First-principles data

Crystal, Space group, Functional, Remark, Net magnetic moment [μB per atom]
orthorhombic BaMnO(BO3), "Pnma, No. 62", r²SCAN+U, -, 0.57
tetragonal ZrNi2Si3, "I4/mmm, No. 139", r²SCAN, -, 0.00
monoclinic Cs2Np2(PO4)F7, "P2_1/c, No. 14", r²SCAN+U, -, 0.38
monoclinic CrFe3As3, "Cc, No. 9", r²SCAN+rVV10, the magnetic order is undecided, 0.00
cubic Ne63Cl, "Fm-3m, No. 225", rev-vdW-DF2, the magnetic order is undecided, 0.02
triclinic Mn3Sn5Cl16, "P1, No. 1", r²SCAN+U+rVV10, -, 0.00
MgMnPt2, Pmmm, TASK, -, 0.00
cubic VNi20Al2B6, "F-43m, No. 216", r²SCAN, -, 0.00